Compound, Space group, Theory, Remark, Result
Ga2Te11(NH2)2, P1, HSE06+D3, -, cell volume (19 atoms) 455.1 Å³
NaCrSnSe₄, "Pm, no. 6", r2SCAN+rVV10, -, volume of the unit cell 174.4 Å³; number of formula units Z 1
Tl2ScSnSe4, P2/m, r2SCAN+rVV10, -, volume of the unit cell (Z = 1) 212.6 Å³; volume per atom 26.58 Å³
NiAl, "Pmmn, no. 59", PBEsol, -, unit-cell volume (Z = 6) 142.5 Å³; volume per atom 11.88 Å³
ScTi2B4, Immm, HSE06, -, unit cell volume (14 atoms) 143.1 Å³
Mn₅NiO₈, "P1, no. 1", PBE+U, -, volume of the unit cell (Z = 1) 159.7 Å³
Ge₉Si₇, "Cm, no. 8", PBEsol, -, unit cell volume 686.1 Å³; number of formula units Z 2; volume per atom 21.44 Å³
RbCaSbI₆, "P312, no. 149", LDA, doubtful: it relaxed to a cell whose proportions differ from the given one's by over 8%, unit cell volume 382.9 Å³; number of formula units Z 1; volume per atom 42.55 Å³
Gd₂CoAl₄Ge₂, "I4/mmm, no. 139", r2SCAN, -, conventional cell volume (18 atoms) 333.5 Å³; volume per atom 18.53 Å³
InPS₄, "I4̄, no. 82", PBE0, -, unit-cell volume (Z = 2) 303.5 Å³; volume per atom 25.29 Å³
KNa₂Au₃AsP, "R3m, no. 160", r2SCANh, -, unit cell volume (hexagonal axes) 565.4 Å³; number of atoms in the cell 24; volume per atom 23.56 Å³
stannite-type Cu₂HgSnS₄, -, LDA, -, unit-cell volume 324.0 Å³; number of formula units Z 2